First-principles data

Q: What does r2SCAN+rVV10 shifted to the HSE06 gap give for CdZrBr6 (P-31c)?
A: The E_onset (direct absorption, α = 1/μm) is 3.64 eV, the calculated optical absorption onset relative to Eg is 0.02 eV, the E_onset (direct absorption, α = 10/μm) is 3.78 eV, the direct absorption coefficient at 589 nm is 0.00 per μm and the theoretical maximum power conversion efficiency of a 0.5 μm thick solar cell from direct absorption is 0.7 %.

Q: What does r2SCAN shifted to the HSE06 gap give for Pb3MgTa2O9 (P-3m1)?
A: The E_onset (direct absorption, α = 1/μm) is 3.76 eV, the calculated optical absorption onset relative to Eg is 0.01 eV, the E_onset (direct absorption, α = 10/μm) is 4.54 eV, the direct absorption coefficient at 589 nm is 0.00 per μm and the theoretical maximum power conversion efficiency of a 0.5 μm thick solar cell from direct absorption is 0.4 %.

Q: What does r2SCAN+U shifted to the HSE06 gap give for BiFe₂GaO₆ (#15)?
A: The E_onset (direct absorption, α = 1/μm) is 3.68 eV, the calculated optical absorption onset relative to Eg is 0.24 eV, the E_onset (direct absorption, α = 10/μm) is 4.06 eV, the direct absorption coefficient at 589 nm is 0.00 per μm and the theoretical maximum power conversion efficiency of a 0.5 μm thick solar cell from direct absorption is 0.7 %.

Q: What does r2SCAN shifted to the HSE06 gap + SOC give for perovskite BiInO₃ (#33)?
A: The E_onset (direct absorption, α = 1/μm) is 3.86 eV, the calculated optical absorption onset relative to Eg is 0.09 eV, the E_onset (direct absorption, α = 10/μm) is 3.94 eV, the direct absorption coefficient at 589 nm is 0.00 per μm and the theoretical maximum power conversion efficiency of a 0.5 μm thick solar cell from direct absorption is 0.1 %.

Task: estimate the r2SCAN+rVV10 shifted to the HSE06 gap result for K2TlScCl6 (R3).
Answer: E_onset (direct absorption, α = 1/μm) 4.72 eV, calculated optical absorption onset relative to Eg 0.08 eV, E_onset (direct absorption, α = 10/μm) 4.79 eV, direct absorption coefficient at 589 nm 0.00 per μm and theoretical maximum power conversion efficiency of a 0.5 μm thick solar cell from direct absorption 0.0 %

Task: estimate the r2SCAN shifted to the HSE06 gap result for Cs₃SbCl₂F₆ (#12).
Answer: E_onset (direct absorption, α = 1/μm) 4.50 eV, calculated optical absorption onset relative to Eg 0.16 eV, E_onset (direct absorption, α = 10/μm) 7.50 eV, direct absorption coefficient at 589 nm 0.00 per μm and theoretical maximum power conversion efficiency of a 0.5 μm thick solar cell from direct absorption 0.0 %

Task: estimate the r2SCAN+U shifted to the HSE06 gap result for CaInMoF6 (P-31c).
Answer: E_onset (direct absorption, α = 1/μm) 4.12 eV, calculated optical absorption onset relative to Eg 0.13 eV, E_onset (direct absorption, α = 10/μm) 4.70 eV, direct absorption coefficient at 589 nm 0.00 per μm and theoretical maximum power conversion efficiency of a 0.5 μm thick solar cell from direct absorption 0.0 %

Task: estimate the r2SCAN+rVV10 shifted to the HSE06 gap result for C12H22O4Pb (P-1).
Answer: E_onset (direct absorption, α = 1/μm) 5.79 eV, calculated optical absorption onset relative to Eg 0.21 eV, E_onset (direct absorption, α = 10/μm) 5.94 eV, direct absorption coefficient at 589 nm 0.00 per μm and theoretical maximum power conversion efficiency of a 0.5 μm thick solar cell from direct absorption 0.0 %

Q: What does r2SCAN shifted to the HSE06 gap give for K₃Na₂PuO₆ (#12)?
A: The E_onset (direct absorption, α = 1/μm) is 3.64 eV, the calculated optical absorption onset relative to Eg is 0.16 eV, the E_onset (direct absorption, α = 10/μm) is 3.70 eV, the direct absorption coefficient at 589 nm is 0.00 per μm and the theoretical maximum power conversion efficiency of a 0.5 μm thick solar cell from direct absorption is 0.7 %.

Task: estimate the r2SCAN+rVV10 shifted to the HSE06 gap result for Li₂CaCeCl₈ (#2).
Answer: E_onset (direct absorption, α = 1/μm) 2.93 eV, calculated optical absorption onset relative to Eg 0.17 eV, E_onset (direct absorption, α = 10/μm) 3.45 eV, direct absorption coefficient at 589 nm 0.00 per μm and theoretical maximum power conversion efficiency of a 0.5 μm thick solar cell from direct absorption 5.0 %

Task: estimate the r2SCAN shifted to the HSE06 gap result for Ba₂Y₂CuPtO₈ (#62).
Answer: E_onset (direct absorption, α = 1/μm) 2.80 eV, calculated optical absorption onset relative to Eg 0.02 eV, E_onset (direct absorption, α = 10/μm) 2.89 eV, direct absorption coefficient at 589 nm 0.00 per μm and theoretical maximum power conversion efficiency of a 0.5 μm thick solar cell from direct absorption 7.0 %

Task: estimate the r2SCAN+rVV10 shifted to the HSE06 gap result for C6H10S (C2/c).
Answer: E_onset (direct absorption, α = 1/μm) 4.80 eV, calculated optical absorption onset relative to Eg 0.08 eV, E_onset (direct absorption, α = 10/μm) 4.94 eV, direct absorption coefficient at 589 nm 0.00 per μm and theoretical maximum power conversion efficiency of a 0.5 μm thick solar cell from direct absorption 0.0 %